Calculated properties

With PET-OMat-S (machine-learned potential), we obtain for IrNiSi₂ in Pmn2₁ a volume of the conventional unit cell of 108.3 Å³ and a number of formula units Z of 2.

Calculations on FeCoNiPt in Pmmm with DFT-r2SCAN yield a volume of the conventional unit cell (Z = 1) of 49.24 Å³.